DFT results

Crystal, Symmetry, System, Theory, Remark, Result
Tl2NpO2F4, C2/m, -, r2SCAN+U, -, saturation magnetic polarisation Js 0.073 T
YSc2Ni2, P4/mbm, -, r2SCAN, -, formation energy from the elements -0.3 eV/atom
RbSnIO6, P6322, -, HSE06, -, calculated E_gap 4.2 eV
TiCu2Al, P63/mmc, -, r2SCAN, -, calculated E_gap 0.0 eV
Tl2MnF5·H2O, Cmcm, "(100) surface, ending in Tl over F", r2SCAN+U+rVV10, -, half the trace of the surface stress tensor (tensile positive) 0.3 N/m
AgBiCdF6, P-6, -, r2SCAN with spin–orbit coupling, -, SOC-induced valence-band spin splitting 140 meV; spin-splitting energy ΔE (CB) 19 meV; spin-splitting strength α in the conduction band 0.20 eV Å
Ca2Ni4RuGe3, P-4m2, -, r2SCAN, -, Vzz(Ca) -0.73 ×10²¹ V/m²; ηQ(Ca) 0.26; size of the Ca NMR quadrupolar coupling CQ 0.723 MHz; highest nuclear quadrupole resonance frequency of calcium 0.154 MHz; Vzz(Ru) -2.10 ×10²¹ V/m²; ηQ(Ru) 0.00
MgHgTe2, P-4m2, free holes, HSE06 with spin–orbit coupling, -, maximum PF/τ at 300 K 6.3 ×10¹⁰ W/(m K² s); maximum PF/τ at 600 K 18 ×10¹⁰ W/(m K² s); maximum PF/τ at 900 K 36 ×10¹⁰ W/(m K² s)
Fr2AcAgCl6, Fm-3m, -, r2SCAN+rVV10, -, "density-of-states mass of conduction electrons 0.35 m_0; effective conduction band density of states (300 K) 5.3e+18 cm^-3; energy offset of the second conduction band from the first 0.90 eV; valence-band hole effective mass 1.1 m_0; m*_DOS,h 8.7 m_0; hole effective density of states (Nv) at 300 K 6.5e+20 cm^-3"
ScSbS2, C2/c, -, WC, doubtful: it includes the strain energy of another functional's geometry, formation energy from the elements -1.2 eV/atom
KAuCl2, R-3m, -, HSE06, -, calculated E_gap 5.0 eV
Cs4Te3Se, Pm, -, r2SCAN, -, photon energy at which the absorption coefficient reaches 10 μm⁻¹ 1.934 eV; 589 nm reflectivity 21.46 %; real refractive index (589 nm) 2.428; k at 589 nm 0.784; real refractive index (193 nm) 1.433; k at 193 nm 1.208
LiBi3O4I2, Amm2, -, r2SCAN, -, formation energy from the elements -1.3 eV/atom
Li8N2Se, I41md, electrons, r2SCAN with spin–orbit coupling, -, maximum PF/τ at 300 K with a Seebeck coefficient of at least 100 μV/K in magnitude 2.4 ×10¹⁰ W/(m K² s); maximum PF/τ at 600 K with a Seebeck coefficient of at least 100 μV/K in magnitude 6.7 ×10¹⁰ W/(m K² s)
KRbMg3GeP4, P2, "uniaxial [001] strain of +2.4%, laterally clamped", HSE06, without LO-TO splitting, maximum zone-center phonon frequency (no LO-TO splitting) 378 cm-1
Sr2Au3Ge5, Ibam, -, r2SCAN, -, "plasma frequency ωp 3.78 eV; root-mean-square Fermi velocity 6.22 ×10⁵ m/s; product of resistivity and mean free path 23.5 ×10⁻¹⁶ Ω m²; lowest plasma frequency ωp 2.93 eV; ωp,max 4.20 eV; ρλ along the most favorable axis 19.0 ×10⁻¹⁶ Ω m²"
MnF3, Pbam, -, r2SCAN+U shifted to the HSE06 gap, -, RI at 589 nm (along a) 1.89; refractive index along the b axis at 589 nm 1.82; refractive index for 589 nm light polarised parallel to the c-axis 1.77
Sr2Al2Ge2P, C2/m, -, r2SCAN, -, density of states at the Fermi level 0.36 per eV per atom
Cu5AuAl2, Pbam, -, r2SCAN, -, absorptive part of the interband relative permittivity at 3 eV 12; absorptive part of the interband relative permittivity at 5 eV 6.2
NiAgCu2Al6, P3m1, -, EAM (force field), -, mean atomic volume 17 Å3/atom
Y4Ge5Si2, P2/m, -, r2SCAN, -, formation energy from the elements -0.7 eV/atom
amorphous aluminum scandium silicon oxide (Al0.58Sc0.22Si0.2O1.6), -, -, r2SCAN+rVV10, a learned potential made the glass, mass density ρm 3.085 g/cc; elastic modulus 126.592 GPa; ⟨CN_cation⟩ 4.655; average bond length d_avg 1.856 Å; ΔEf -3.282 eV/atom
rhombohedral ZnPtF6(01-12) with a cubic ScPd3(111) overlayer, -, -, r2SCAN+rVV10, -, shortest interatomic distance across the interface 1.95 Å; interface dipole -1.95 eV
Ag2SiS3, Cmc21, -, r2SCAN, -, formation energy from the elements -0.5 eV/atom